Simulation summary

compound, symmetry, case, functional, remark, result
La2Ag4In5, Immm, -, DFT-r2SCAN, -, permittivity at 633 nm (ε1) -8.2; permittivity at 633 nm (ε2) 24
niobium(III) nitride (NbN), I4_1md, -, DFT-r2SCAN, -, electronic permittivity 22.2; ionic permittivity 2.88; refractive index 4.71; birefringence 0.267; reflectance below the gap 0.422; electronic polarisability 4.55 Å³ per formula unit
C2/c SrGeO3(10-1) on C2/c Ta2O5(111), -, -, r2SCAN+rVV10 with HSE06 band edges, -, valence offset (film less substrate) -0.60 eV; conduction offset (film less substrate) -0.02 eV
HfGeO4, I41/a, -, DFT-HSE06, -, computed band gap 6.21 eV
Ce3In, Pm-3m, -, DFT-r2SCAN, -, "electrons per atom (filled shells, In 5p) 2.1; band centre from the Fermi level (filled shells, In 5p) -1.25 eV"
Rb2PbPuSe4, P2/m, -, r2SCAN+rVV10, -, mean phonon frequency (Rb) 78 cm-1; mean phonon frequency (Pb) 61 cm-1; mean phonon frequency (Pu) 92 cm-1; mean phonon frequency (Se) 117 cm-1
Re3Te4Cl, P-1, -, r2SCAN+rVV10, -, nearest neighbours (Re–Cl) 2.39 Å; nearest neighbours (Re–Re) 2.64 Å; nearest neighbours (Re–Te) 2.69 Å
La4NiSn3, Pmm2, -, DFT-r2SCAN, -, energy of formation -0.69 eV per atom
RbIBr3, Pmmn, -, r2SCAN+rVV10, -, volume 36.4 Å³ per atom
Cs3TcF7, P4/mbm, -, DFT-r2SCAN, -, hole mass (along c) 37 m_e
Li3SrP2, C2/m, -, r2SCAN shifted to the HSE06 gap, -, refractive index at long wavelengths 2.71; electronic permittivity 7.32; refractive index at 589 nm 3.08; birefringence at long wavelengths 0.202; birefringence at 589 nm 0.204; onset of direct absorption at 1 per μm 1.79 eV
Y2IrGa3, P6_3/mmc, -, DFT-r2SCAN, -, net moment 0.05 μB per atom
CaAlSn2, I4/mmm, -, DFT-r2SCAN, -, plasma frequency 4.50 eV; rms Fermi velocity 8.18 ×10⁵ m/s; resistivity times mean free path 22.1 ×10⁻¹⁶ Ω m²; lowest plasma frequency 1.65 eV; highest plasma frequency 5.39 eV; resistivity times mean free path along best axis 15.7 ×10⁻¹⁶ Ω m²
Nb4InC2N, P-6m2, -, DFT-r2SCAN, -, bulk modulus 210 GPa
Ag6V2O5(AsO4)2, C2/c, -, DFT-r2SCAN, -, bulk modulus 80 GPa
Tl5CeSe4, C2/m, -, r2SCAN+rVV10, -, "electrons per atom (filled shells, Se 4p) 4.5; band centre from the Fermi level (filled shells, Se 4p) -2.71 eV"
Co2Fe3W(PO4)6, R3, -, r2SCAN+U, -, elastic constant (C11) 247 GPa; elastic constant (C12) 119 GPa; elastic constant (C13) 93.6 GPa; elastic constant (C33) 200 GPa; elastic constant (C44) 44.8 GPa; elastic constant (C14) -1.2 GPa
KAuSe, Cmcm, -, r2SCAN and r2SCAN+rVV10, -, static permittivity 7.9
La6CTe5, C2/m, -, r2SCAN+rVV10, -, mean Bader basin volume (La) 24.3 Å³; mean Bader basin volume (C) 23.8 Å³; mean Bader basin volume (Te) 41.9 Å³
AgScCl4, C2/m, -, r2SCAN+rVV10, -, energy above hull 39 meV/atom; cohesive energy 3.96 eV/atom; density 3.37 g/cm³
Ho4Sb3, I4/mmm, -, DFT-PBEsol, -, bulk modulus 68 GPa
CaAu2GaAl, P4/nmm, -, DFT-r2SCAN, "metallic, and in good metals electrons carry most of the heat", bulk over shear modulus 3.51; longitudinal sound speed 3.68 km/s; transverse sound speed 1.67 km/s; mean sound speed 1.88 km/s; Debye temperature 206 K; minimum lattice thermal conductivity 0.53 W/(m K)
GeSbCl, P2/m, -, r2SCAN+rVV10, -, hole density of states mass 0.65 m_e; effective density of valence states at 300 K 1.3e+19 per cm³; distance to the next valence band 0.08 eV
Ta2Fe3Ir, P63/mmc, -, DFT-r2SCAN, "metallic, and in good metals electrons carry most of the heat", bulk over shear modulus 2.42; longitudinal sound speed 4.80 km/s; transverse sound speed 2.48 km/s; mean sound speed 2.77 km/s; Debye temperature 342 K; minimum lattice thermal conductivity 0.93 W/(m K)
NiIr3B3, R-3, -, r2SCAN+rVV10, -, volume 10.9 Å³ per atom
Cs2SrI3Cl, Immm, -, DFT-r2SCAN, -, density 3.596 g/cm³; mean distance to the nearest neighbour 3.290 Å; lattice constant a 5.631 Å; lattice constant b 6.363 Å; lattice constant c 19.84 Å; mean distance from the Sr site to its 2 nearest neighbours 2.816 Å
monoclinic HfZrO4(001) [ferroelectric hafnia (100)]/MgPdF6(01-12) heterointerface, -, -, r2SCAN+rVV10 with HSE06 band edges, -, valence offset (film less substrate) 1.89 eV; conduction offset (film less substrate) 3.38 eV
ScAlTeO6, P-31c, antisite Al on the Te sublattice, r2SCAN with HSE06 band edges, further charges may be stable, zero phonon line (electron capture at charge -2) 2.84 eV; relaxation energy (electron capture at charge -2) 1.39 eV; mean phonon energy (electron capture at charge -2) 61 meV; lower bound on the Huang Rhys factor (electron capture at charge -2) 22.7; classical barrier to nonradiative capture (electron capture at charge -2) 0.38 eV; emission peak if radiative (electron capture at charge -2) 1.45 eV
Ir2Cu, P-3m1, -, DFT-r2SCAN, -, mean Bader basin volume (Ir) 14.9 Å³; mean Bader basin volume (Cu) 10.7 Å³
Sn5BiSb4, I4/mmm, -, r2SCAN+rVV10, -, nearest neighbours (Sn–Sb) 3.01 Å; nearest neighbours (Sn–Bi) 3.08 Å
Sr2Pd4InAs3, P-4m2, -, DFT-r2SCAN, -, unscreened plasma energy of free electrons 4.18 eV; least unscreened plasma energy over polarisations 3.34 eV; lowest plasmon 13.02 eV; plasmonic quality −ε1/ε2 at 633 nm 0.67; sunlight absorbed by an opaque piece 40 %; daylight through a 10 nm film 49 %
C6H16N2O6, P2_1, -, r2SCAN+rVV10, -, elastic constant (C44) 6.7 GPa; elastic constant (C55) 5.5 GPa; elastic constant (C66) 16.2 GPa; elastic constant (C15) -1.1 GPa; elastic constant (C25) -1.5 GPa; elastic constant (C35) -1.1 GPa